GaSe, free-standing 2D crystal, parallel-stacked bilayer with Se directly above non-interfacial Se
functional: r²SCAN+D4
bilayer binding energy: 0.212 J/m^2

InTi5S8 (space group C2/m)
functional: r²SCAN
d(log moment)/d(log volume): 4.09
inverse volume compressibility: 63.2 GPa